Computed values

Q: What does r²SCAN give for GaSbSSe3 (space group P1, triclinic)?
A: The unit cell volume is 175.6 Å³ and the number of atoms in the cell is 6.

Task: estimate the r2SCAN+rVV10 result for K4LaNp3Te8 (space group R-3m, rhombohedral).
Answer: unit cell volume (hexagonal axes, Z = 3) 1786 Å³ and volume per atom 37.20 Å³

Task: estimate the r²SCAN result for SnGe7Si4 (space group P1, triclinic).
Answer: unit cell volume (12 atoms) 272.5 Å³

Q: What does DFT-LDA give for Nb3VTe8 (space group P-6m2, hexagonal) (remark: doubtful)?
A: The unit cell volume is 292.7 Å³ and the number of formula units Z is 1.

Task: estimate the GGA-PBE result for Cd4Se2STe (space group Pmm2, orthorhombic).
Answer: unit cell volume 242.3 Å³ and number of atoms in the cell 8

Q: What does mBEEF give for TiNbSi (space group Ima2, orthorhombic)?
A: The unit cell volume (Z = 4) is 186.9 Å³ and the volume per atom is 15.58 Å³.

Q: What does PET-OMat-S (machine-learned potential) give for LiNb2O4 (space group Fd-3m, cubic)?
A: The unit cell volume is 647.0 Å³ and the number of atoms in the cell is 56.

Task: estimate the r2SCAN+rVV10 result for Ti2STe3 (space group Pm, monoclinic).
Answer: unit cell volume 155.2 Å³, number of formula units Z 1 and volume per atom 25.86 Å³

Q: What does SevenNet-0 (machine-learned potential) give for MoTaW2 (space group P4/mmm, tetragonal)?
A: The unit cell volume is 65.95 Å³ and the number of atoms in the cell is 4.

Task: estimate the r2SCAN+D3 result for natisite-type Li2TiGeO5.
Answer: unit cell volume 190.3 Å³ and number of formula units Z 2

Q: What does r²SCAN give for GaAl3PSb3 (space group Pm, monoclinic)?
A: The unit cell volume is 214.8 Å³, the number of formula units Z is 1 and the volume per atom is 26.85 Å³.

Q: What does r²SCAN give for RbNa9Pt14Cu5Au (space group C2/m, monoclinic)?
A: The unit cell volume is 2083 Å³ and the number of atoms in the cell is 120.

Q: What does r²SCAN give for Fe2Rh6AlGa3 (space group I4mm)?
A: The unit cell volume (24 atoms) is 321.7 Å³.

Q: What does GFN1-xTB (tight binding) give for GaAlP2 (space group R3m, rhombohedral)?
A: The unit cell volume (hexagonal axes) is 276.3 Å³, the number of atoms in the cell is 12 and the volume per atom is 23.03 Å³.

Task: estimate the GGA-PBEsol result for Au4AgSb (space group C2/m, monoclinic).
Answer: unit cell volume 217.5 Å³ and number of formula units Z 2

Task: estimate the PET-OMAD-S (machine-learned potential) result for AuAsO4 (space group C2/c, monoclinic) (remark: doubtful: it relaxed to a cell whose proportions differ from the given one's by over 8%).
Answer: unit cell volume 383.0 Å³ and number of atoms in the cell 24